Calculations on TaSbO5 [Cc] with r2SCAN+rVV10 yield a highest AO figure of merit for longitudinal acoustic waves of 2.30 10⁻¹⁵ s³/kg, a maximum Brillouin figure of merit n⁷p²/(ρv) of 40.0 10⁻⁹ m² s/kg, a dn_avg/dP of 0.10 10⁻³ per GPa and a maximum stress-optic coefficient of 8.43 per TPa.
With r2SCAN+rVV10, we obtain for CsBiZnTe3 [Cmcm] a highest AO figure of merit for longitudinal acoustic waves of 931.84 10⁻¹⁵ s³/kg, a maximum Brillouin figure of merit n⁷p²/(ρv) of 15227 10⁻⁹ m² s/kg, a dn_avg/dP of 73.42 10⁻³ per GPa and a maximum stress-optic coefficient of 112.7 per TPa.